According to r2SCAN, SrSbO2Te (Cmcm) has a splitting between the top valence band and the next same-spin band of 0.00 eV.

According to r2SCAN+U, Ta2VO6 (P42/mnm) has a splitting between the top valence band and the next same-spin band of 0.00 eV.